Formula; Space group; Functional; Result
zinc-blende AlAs; F-43m; GFN1-xTB (tight binding); "unit cell volume 173.7 Å³; number of formula units Z 4"
face-centered cubic Ru; -; DFT (r2SCAN); unit cell volume (4 atoms) 54.45 Å³
In8Se; #139; r2SCAN+rVV10; "unit cell volume 463.9 Å³; number of atoms in the cell 18; volume per atom 25.77 Å³"
Fe2CoCu; P4/mmm; DFT (PBEsol); "unit cell volume 44.03 Å³; number of atoms in the cell 4"